DFT results

- vanadium(IV) oxide [No. 62]: MACE-MPA-0 (machine-learned potential) (remark: doubtful: it relaxed to a cell whose proportions differ from the given one's by over 8%) unit-cell volume (Z = 4) 199.4 Å³
- TaAl2 [No. 65]: RPBE unit cell volume (12 atoms) 196.4 Å³
- α-silver orthovanadate: rVV10 volume of the conventional unit cell 478.4 Å³, number of atoms in the cell 32
- C4H2Ag2O4 [No. 14]: r2SCAN+rVV10 volume of the conventional unit cell 514.6 Å³, number of formula units Z 4, volume per atom 10.72 Å³
- Mn3S16 [P-1]: PBE unit cell volume 525.2 Å³, number of formula units Z 1, volume per atom 27.64 Å³
- MgCd2SnO4 [No. 44]: rev-vdW-DF2 unit cell volume (Z = 2) 265.3 Å³
- CsLiMgTe2 [No. 12]: PBEsol unit-cell volume (20 atoms) 675.8 Å³
- CaPbF4 [No. 123]: PBEsol volume of the conventional unit cell 90.96 Å³, number of atoms in the cell 6, volume per atom 15.16 Å³
- InGa4P2Bi3 [No. 160]: r2SCAN unit cell volume (hexagonal axes, Z = 3) 845.7 Å³, volume per atom 28.19 Å³
- Mo2V2STe7 [No. 156]: r2SCAN+D3(BJ) unit cell volume 294.0 Å³, number of atoms in the cell 12, volume per atom 24.50 Å³
- BaNaMg2In2 [No. 164]: vdW-DF-cx unit cell volume 180.4 Å³, number of formula units Z 1
- CsSrInCl6 [P312]: optB88-vdW volume of the conventional unit cell (Z = 1) 325.7 Å³, volume per atom 36.19 Å³
- C3HS2Cl3 [P-1]: r2SCAN+D4 unit cell volume 343.1 Å³, number of atoms in the cell 18, volume per atom 19.06 Å³
- Ca3Ge5 [Cmcm]: r2SCAN unit cell volume 721.0 Å³, number of atoms in the cell 32, volume per atom 22.53 Å³
- HfZrCr2Mo2 [No. 44]: SG4 cell volume 193.7 Å³, number of formula units Z 2, volume per atom 16.14 Å³
- Ca2STe [R3m]: LDA volume of the conventional unit cell (hexagonal axes) 309.9 Å³, number of formula units Z 3
- Sc4NO3 [No. 221]: PBEsol unit cell volume (Z = 1) 86.50 Å³
- Mn2AgSnTe4 [No. 121]: MACE-MPA-0 (machine-learned potential) unit cell volume 552.6 Å³, number of atoms in the cell 16
- PtHg4Cu3 [No. 47]: PBEsol unit cell volume (Z = 1) 129.5 Å³
- Au2B3 [P63/mmc]: PBE cell volume V (10 atoms) 121.8 Å³, volume per atom 12.18 Å³
- ZnCd3Se2Te2 [No. 35]: PET-OMat-S (machine-learned potential) cell volume V 501.1 Å³, number of formula units Z 2, volume per atom 31.32 Å³
- elpasolite Rb2NaGaF6: r2SCAN conventional cell volume 588.0 Å³, number of atoms in the cell 40
- BiGaGe6O16 [Pmmn]: r2SCAN cell volume 475.2 Å³, number of atoms in the cell 48
- Y2Sc2InN5 [R3m]: PBEsol volume of the conventional unit cell (hexagonal axes) 380.2 Å³, number of formula units Z 3